Task: estimate the r2SCAN result for Ba<sub>2</sub>SrSc (P4mm, tetragonal).
Answer: D(E) averaged from about 0.2 eV below to about 0.2 eV above E<sub>F</sub> 1.461 states/eV per atom, average Fermi velocity 1.958 10⁵ m/s, unscreened plasma energy averaged over polarisation directions 1.902 eV, intraband plasma energy for polarisation parallel to the basal plane 1.977 eV, Drude plasma energy ħω_p along the c axis 1.742 eV and orientation-averaged ρλ product 32.24 10⁻¹⁶ Ω m²

Q: What does r2SCAN+SOC give for the (101) face of tetragonal triuranium silicide (9.7 Å slab)?
A: The D(E) averaged from about 0.2 eV below to about 0.2 eV above E<sub>F</sub> is 2.362 states/eV per atom.

Q: What does r2SCAN+rVV10 give for Ga<sub>2</sub>B<sub>2</sub>N<sub>3</sub>P (R3m, rhombohedral)?
A: The D(E) averaged from about 0.2 eV below to about 0.2 eV above E<sub>F</sub> is 0.156 states/eV per atom.

Task: estimate the r2SCAN result for the (10-10) face of hexagonal Laves phase NbCr<sub>2</sub> (8.4 Å slab).
Answer: D(E) averaged from about 0.2 eV below to about 0.2 eV above E<sub>F</sub> 1.019 states/eV per atom

Task: estimate the vdW-DF2 result for the (100) face of ScCo<sub>2</sub>BSi (I4mm, tetragonal) (7.2 Å slab).
Answer: D(E) averaged from about 0.2 eV below to about 0.2 eV above E<sub>F</sub> 0.641 states/eV per atom

Q: What does r2SCAN give for the (10-10) face of Mg<sub>3</sub>VRh<sub>4</sub> (R-3m, rhombohedral) (5.0 Å slab)?
A: The D(E) averaged from about 0.2 eV below to about 0.2 eV above E<sub>F</sub> is 0.660 states/eV per atom.

Task: estimate the PBEsol+SOC result for Ba<sub>2</sub>CoO<sub>3</sub> (Immm, orthorhombic).
Answer: D(E) averaged from about 0.2 eV below to about 0.2 eV above E<sub>F</sub> 0.768 states/eV per atom and maximum absolute local orbital moment 0.187 μ_B

Q: What does PBEsol give for Sr<sub>2</sub>Rh (Fm-3m, cubic)?
A: The D(E) averaged from about 0.2 eV below to about 0.2 eV above E<sub>F</sub> is 0.949 states/eV per atom and the average Fermi velocity is 3.327 10⁵ m/s.

Q: What does optB88-vdW give for MnP-type ruthenium monophosphide (P = 8 GPa)?
A: The D(E) averaged from about 0.2 eV below to about 0.2 eV above E<sub>F</sub> is 0.528 states/eV per atom.

Q: What does HSE06+D3(BJ) give for Al<sub>2</sub>B (P-3m1, trigonal) (with the lattice vectors of Al<sub>2</sub>C)?
A: The D(E) averaged from about 0.2 eV below to about 0.2 eV above E<sub>F</sub> is 0.293 states/eV per atom and the average Fermi velocity is 10.08 10⁵ m/s.

Task: estimate the MS-B86bl result for CuO (copper(II) oxide) (F-43m, cubic) (+2.4% strain along [110], no Poisson relaxation).
Answer: D(E) averaged from about 0.2 eV below to about 0.2 eV above E<sub>F</sub> 1.231 states/eV per atom, average Fermi velocity 2.695 10⁵ m/s, energy relative to the unstrained structure 2.122 meV per atom and uniaxial tensile stress (negative in compression) 4.172 GPa

Q: What does PBEsol give for Rh<sub>2</sub>Pt<sub>2</sub>Cu<sub>3</sub> (C2/m, monoclinic)?
A: The D(E) averaged from about 0.2 eV below to about 0.2 eV above E<sub>F</sub> is 1.054 states/eV per atom, the modulus of rigidity (Hill average) is 83.28 GPa, the Hill Young's modulus E<sub>H</sub> is 222.7 GPa, the ν<sub>H</sub> is 0.337, the longitudinal wave velocity of the polycrystalline aggregate is 4.894 km/s and the S-wave velocity of the polycrystalline material is 2.426 km/s.